Simulation summary

Formula & Symmetry & Case & Theory & Remark & Result \\
\hline
delafossite AlAgO₂ & R3̄m & - & DFT-PBEsol & - & mean linear thermal expansivity at room temperature 7.117 10⁻⁶/K; average Grüneisen parameter at room temperature 1.286; Cp at room temperature 74.20 J/(mol K); third-law entropy at 298.15 K 71.16 J/(mol K) \\
NiBeB & Pnma & double counting: fixed, bands: pbesol, kelvin: 600 & PBEsol+DMFT at 600 K with a fixed double counting & - & spectral weight on magnetic ions normalised to the total at the poorer edge of the DMFT energy gap, assigned 0 if there is no gap or a broad band sets it 0.00 %; electronic heat capacity coefficient by DMFT 3 mJ/(mol K²) \\
GaAu₄Cu₈ & Pmm2 & - & DFT-r2SCAN & - & energy above the hull (EAH) 88 meV per atom; crystal binding energy relative to isolated atoms 3.65 eV/atom; density of states at the Fermi energy 0.26 per eV per atom; unrenormalised electronic heat capacity coefficient 7.9 mJ/(mol K²); mass density 12.37 g/cm3; ΔEf with SOC 0.011 eV/atom \\
YTiRu2 & P4/mmm & - & PBEsol+DMFT & - & γel 4.384 mJ/(mol K²) \\
Ga₃RuLa₃Ge₂ & P6̄2m & - & DFT-r2SCAN & - & energy above the hull (EAH) 73 meV per atom; crystal binding energy relative to isolated atoms 4.57 eV/atom; density of states at the Fermi energy 0.43 per eV per atom; unrenormalised electronic heat capacity coefficient 9.18 mJ/(mol K²); mass density 7.17 g/cm3 \\
MnFeCoNi & I-4m2 & at 12 GPa & PBEsol+DMFT & - & γel 51.28 mJ/(mol K²) \\
Rh₂Pt & P3̄m1 & at the lattice parameters of PtPd₂ & PBEsol+DMFT & - & γel 14.595 mJ/(mol K²) \\
NiPtSb4 & P2/m & - & DFT-r2SCAN & - & energy above the hull (EAH) 11 meV per atom; crystal binding energy relative to isolated atoms 3.77 eV/atom; density of states at the Fermi energy 0.33 per eV per atom; unrenormalised electronic heat capacity coefficient 4.62 mJ/(mol K²); mass density 9.10 g/cm3; ΔEf with SOC -0.345 eV/atom \\
BeHg₄Se₅ & I4̄ & - & r2SCAN+rVV10 & - & constant-volume heat capacity (Cv, 50 K) 116 J/(mol K); constant-volume heat capacity (Cv, 100 K) 179 J/(mol K); constant-volume heat capacity (Cv, 200 K) 221 J/(mol K); constant-volume heat capacity (Cv, 298 K) 235 J/(mol K); constant-volume heat capacity (Cv, 600 K) 245 J/(mol K); constant-volume heat capacity (Cv, 1000 K) 248 J/(mol K) \\
KZnCO₃F & P6̄c2 & - & DFT-r2SCAN & - & constant-volume heat capacity (Cv, 50 K) 29.4 J/(mol K); constant-volume heat capacity (Cv, 100 K) 69.3 J/(mol K); constant-volume heat capacity (Cv, 200 K) 107.1 J/(mol K); constant-volume heat capacity (Cv, 298 K) 124.6 J/(mol K); constant-volume heat capacity (Cv, 600 K) 151.9 J/(mol K); constant-volume heat capacity (Cv, 1000 K) 164.5 J/(mol K) \\
melt-quenched amorphous Sn₁₅As₅₀Sb₅Se₃₀ & - & - & r2SCAN+rVV10 & a learned potential made the glass & vibrational entropy (300 K) 5.04 k_B per atom; zero-point energy 24.7 meV per atom \\
In₂ZnAg₃ & C2/c & - & DFT-r2SCAN & - & energy above the hull (EAH) 49 meV per atom; crystal binding energy relative to isolated atoms 2.49 eV/atom; density of states at the Fermi energy 0.27 per eV per atom; unrenormalised electronic heat capacity coefficient 3.84 mJ/(mol K²); mass density 9.00 g/cm3 \\